GGA-PBEsol run on Sn2GeSi3C2 (Pmm2, no. 25) finished: unit-cell volume (8 atoms) = 142.2 Å³
GGA-PBEsol run on Cr2SeTe (P-6m2, no. 187) finished: unit-cell volume = 76.54 Å³, number of atoms in the cell = 4
r2SCAN+U run on K4Fe4(PO4)5 (Cc, no. 9) finished: unit-cell volume = 1808 Å³, number of formula units Z = 4
DFT-LDA run on rock-salt PbTe finished: unit-cell volume (Z = 4) = 258.8 Å³
r²SCAN run on Cs2Rb4Zn2O5 (C2/m, no. 12) finished: unit-cell volume (26 atoms) = 597.7 Å³
r²SCAN run on Sr2CaIr (Pnma, no. 62) finished: unit-cell volume = 537.7 Å³, number of atoms in the cell = 16
SOGGA run on Ti2Co2Cu2GaIn (P-4m2, no. 115) finished: unit-cell volume = 105.2 Å³, number of formula units Z = 1
r²SCAN run on TlAuHfO5 (P1, no. 1) finished: unit-cell volume = 225.8 Å³, number of atoms in the cell = 16
HSE run on ZrNiCuSi2 (I-4m2, no. 119) finished: unit-cell volume (10 atoms) = 138.6 Å³
GGA-PBEsol run on LiRuN (P63mc) finished: unit-cell volume = 74.19 Å³, number of formula units Z = 2
GGA-PBEsol run on Zn4Hf4BiSb3 (I4mm, no. 107) finished: unit-cell volume = 498.4 Å³, number of formula units Z = 2
DFT-LDA run on HfTiRh2As2 (P-4m2, no. 115) finished: unit-cell volume = 102.4 Å³, number of formula units Z = 1, volume per atom = 17.07 Å³